Calculated properties

[PBEsol] Ga3As2Sb (P3m1): unit-cell volume (Z = 1) = 148.0 Å³
[r2SCAN+rVV10] KYP2O7 (potassium yttrium pyrophosphate) (P21/c): unit cell volume = 669.2 Å³, number of atoms in the cell = 44
[revTPSS] TlBi (R-3m): conventional cell volume (hexagonal axes, 6 atoms) = 180.0 Å³
[r2SCAN] Pd5Cl14 (C2/m): unit cell volume (38 atoms) = 918.1 Å³
[r2SCAN+rVV10] Ag2BiSbSe4 (Imma): unit cell volume (32 atoms) = 766.4 Å³, volume per atom = 23.95 Å³
[r2SCAN] Mg2Ag3 (C2/m): unit cell volume (Z = 8) = 718.4 Å³, volume per atom = 17.96 Å³
[PBEsol] BaZrAs2O8 (C2/m): unit cell volume = 383.2 Å³, number of formula units Z = 2
[r2SCAN] KTlPb2Cl6 (R3): unit cell volume (hexagonal axes, Z = 3) = 1004 Å³
[BLYP] InGaBi2 (P-4m2): unit cell volume = 158.6 Å³, number of formula units Z = 1
[r2SCAN] VIr8 (I4/mmm): cell volume V = 252.7 Å³, number of atoms in the cell = 18
[r2SCAN] Nd(IO3)3 (neodymium iodate) (P21/c): unit cell volume (52 atoms) = 807.6 Å³, volume per atom = 15.53 Å³
[PBEsol] CsKGe2As2 (P3m1): unit-cell volume = 171.4 Å³, number of atoms in the cell = 6
[r2SCAN+rVV10] Eu2BiH (P4/nmm): volume of the conventional unit cell = 203.4 Å³, number of atoms in the cell = 8
[r2SCAN+U] Li3Co2(PO4)(P2O7) (C2): volume of the unit cell (38 atoms) = 399.8 Å³
[rigid-ion Morse (force field)] cubic perovskite CaSnO3 (Pm-3m): unit cell volume = 64.70 Å³, number of formula units Z = 1
[r2SCAN+SOC] V6CN2 (P-31m): volume of the unit cell (9 atoms) = 94.43 Å³, volume per atom = 10.49 Å³